Simulation summary

Task: estimate the r²SCAN result for Mg5Zn (space group Pmma).
Answer: Mg–Zn nearest-neighbor distance 2.84 Å

Q: What does r2SCAN+rVV10 give for Re4Se3Te5 (space group Cm)?
A: The D(E) averaged from about 0.4 eV below to about 0.4 eV above E<sub>F</sub> is 0.317 states/eV per atom.

Q: What does r²SCAN give for InGaSn4 (space group Immm)?
A: The real relative permittivity (n² − k²) at 633 nm is -37 and the imaginary part of the dielectric function at 633 nm is 24.

Task: estimate the r²SCAN result for NaCa2ReO6 (space group P21/c).
Answer: b-axis hole mass m<sub>h</sub>,b 15 m_0, m* of holes at 14° from the normal to (100) 26 m_0 and hole effective mass at 14° from the c axis 27 m_0

Q: What does r²SCAN give for SnRuSbO6 (space group P42nm)?
A: The B/G is 2.29, the v<sub>l</sub> is 7.11 km/s, the transverse acoustic velocity is 3.73 km/s, the average sound velocity is 4.18 km/s, the Debye temperature T<sub>D</sub> is 550 K and the minimal lattice thermal conductivity (k<sub>min</sub>) is 1.6 W/m·K.

Q: What does r2SCAN shifted to the HSE06 gap give for In<sub>2</sub>SnMoO<sub>8</sub> (space group No. 65)?
A: The RI (long-wavelength limit) is 2.26, the high-frequency relative permittivity is 5.11, the optical constant n at 589 nm is 2.39, the static electronic birefringence is 0.252, the 589 nm birefringence is 0.291 and the direct absorption edge (α = 1 μm⁻¹) is 3.07 eV.

Task: estimate the PET-OMat-S (machine-learned potential) result for TiAg (space group Pmma) (+2.4% biaxial strain in the (010) plane, other dimensions held).
Answer: wavenumber of the lowest-lying optical phonon at the Brillouin zone centre (negative if imaginary) 39.32 cm⁻¹

Task: estimate the r2SCAN+rVV10 with HSE06 band edges result for Fm-3m Na2Se(111) on Fm-3m SrCl2(111).
Answer: ΔE<sub>v</sub> (Na<sub>2</sub>Se relative to SrCl<sub>2</sub>) 2.27 eV and ΔE<sub>c</sub> (Na<sub>2</sub>Se relative to SrCl<sub>2</sub>) -1.43 eV

Task: estimate the r2SCAN+rVV10 result for KThCl<sub>5</sub> (space group No. 15).
Answer: band center ε_3p − E<sub>VBM</sub> of occupied Cl states -1.12 eV

Q: What does r²SCAN give for an aluminum–arsenic divacancy (VAl–VAs) in zinc blende AlAs (space group No. 216)?
A: The minimum energy found with respect to the nearest pair for charge 0 and defect–defect distance 4.71 Å is 1.93 eV.

Task: estimate the OFR2 result for CdSnPAs (space group No. 160).
Answer: formation energy per atom -0.10 eV atom⁻¹

Q: What does r2SCAN+rVV10 give for KGaHfCl<sub>6</sub> (space group No. 163)?
A: The in-plane (ab) electron effective mass is 1.7 m_0 and the electron effective mass along the c axis is 1.2 m_0.